Compound & Symmetry & Theory & Remark & Calculated E$_{gap}$ [eV] & experimental value \\
\hline
CeCoPa$_{2}$O$_{8}$ & P4$_{2}$/nnm & r2SCAN+U & - & 2.32 & - \\
clausthalite (PbSe) & - & DFT-PBEsol & doubtful: the gap is so narrow that the bands may be crossed or inverted & 0.11 & band gap 0.26 eV (rocksalt, direct) \\